First-principles data

VRuOsGa (F-43m); phonons alone in PBEsol, at 300 K; mean free path of electrons at 300 K: 11.8 nm
Sc2InH2 (I4/mmm); phonons alone in PBEsol, at 300 K; mean free path of electrons at 300 K: 10.1 nm
Ba2P (R-3m); phonons alone in PBEsol, at 300 K; mean free path of electrons at 300 K: 19.0 nm
Ti3B2C2 (R-3m); phonons alone in PBEsol, at 300 K; mean free path of electrons at 300 K: 33.4 nm
PtCd (P4/mmm); phonons alone in r2SCAN, at 300 K; mean free path of electrons at 300 K: 32.6 nm
V2TcRu (Fm-3m); phonons alone in PBEsol, at 300 K; mean free path of electrons at 300 K: 2.9 nm
Ni2Al2Ge (P-3m1); phonons alone in PBEsol, at 300 K; mean free path of electrons at 300 K: 18.3 nm
CuSe2 (Pnnm); phonons alone in PBEsol, at 300 K; mean free path of electrons at 300 K: 5.4 nm
La3AlBr3 (Pm-3m); phonons alone in PBEsol, at 300 K; mean free path of electrons at 300 K: 19.1 nm
PdPtTe2 (R3m); phonons alone in PBEsol, at 300 K; mean free path of electrons at 300 K: 7.5 nm
SrOs2Si2 (I4/mmm); phonons alone in PBEsol, at 300 K; mean free path of electrons at 300 K: 8.1 nm
SrMg4Zn (Cmcm); phonons alone in PBEsol, at 300 K; mean free path of electrons at 300 K: 14.1 nm
Li3CoNi3Al7 (R3m); phonons alone in PBEsol, at 300 K; mean free path of electrons at 300 K: 14.5 nm